| Crystal | Space group | Functional | Result |
|---|---|---|---|
| rhombohedral Ba3Sb2O8 | R-3m | r²SCAN | modulus of rigidity (G) 30 GPa; Young's modulus E 79 GPa |
| YZrNi2P2 | P63/mmc | r²SCAN | modulus of rigidity (G) 87.0 GPa; Young's modulus E 220 GPa; transverse contraction ratio 0.26; theoretical density 6.32 g/cm³; modulus of hydrostatic compression 153 GPa; universal elastic anisotropy index 0.08 |
| tetragonal MgTiPd2 | P4/mmm | r²SCAN | modulus of rigidity (G) 28.8 GPa; Young's modulus E 79.3 GPa; transverse contraction ratio 0.38; theoretical density 7.39 g/cm³; modulus of hydrostatic compression 107 GPa; universal elastic anisotropy index 5.2 |
| CaLaZn10 | P6/mmm | r²SCAN | modulus of rigidity (G) 44 GPa; Young's modulus E 112 GPa |
| rhombohedral Ba9Y2Si6O24 | R-3 | r²SCAN | modulus of rigidity (G) 47.8 GPa; Young's modulus E 120 GPa; transverse contraction ratio 0.25; theoretical density 5.05 g/cm³; modulus of hydrostatic compression 80.3 GPa; universal elastic anisotropy index 0.21 |
| orthorhombic Zr3Rh2PdIn2Al | Amm2 | r²SCAN | modulus of rigidity (G) 53.5 GPa; Young's modulus E 142 GPa; transverse contraction ratio 0.33; theoretical density 8.40 g/cm³; modulus of hydrostatic compression 136 GPa; universal elastic anisotropy index 1.1 |
| monoclinic BaIr2Si2 | P21/c | r²SCAN | modulus of rigidity (G) 49.4 GPa; Young's modulus E 131 GPa; transverse contraction ratio 0.33; theoretical density 9.33 g/cm³; modulus of hydrostatic compression 129 GPa; universal elastic anisotropy index 0.77 |
| tetragonal YAgTe2 | P-421m | r²SCAN+rVV10 | modulus of rigidity (G) 23 GPa; Young's modulus E 59 GPa |
| hexagonal Li2Te | P63/mmc | r²SCAN+rVV10 | modulus of rigidity (G) 19 GPa; Young's modulus E 46 GPa |
| monoclinic Sc2Mn2Si2C | C2/m | r²SCAN | modulus of rigidity (G) 84.9 GPa; Young's modulus E 211 GPa; transverse contraction ratio 0.24; theoretical density 4.51 g/cm³; modulus of hydrostatic compression 137 GPa; universal elastic anisotropy index 0.50 |
| Y3PdZn2 | P4/mmm | r²SCAN | modulus of rigidity (G) 36.4 GPa; Young's modulus E 93.9 GPa; transverse contraction ratio 0.29; theoretical density 6.30 g/cm³; modulus of hydrostatic compression 73.9 GPa; universal elastic anisotropy index 0.11 |
| triclinic C15H9BrN2O | P-1 | r²SCAN+rVV10 | modulus of rigidity (G) 5.8 GPa; Young's modulus E 15.1 GPa; transverse contraction ratio 0.31; theoretical density 1.72 g/cm³; modulus of hydrostatic compression 11.3 GPa; universal elastic anisotropy index 6.2 |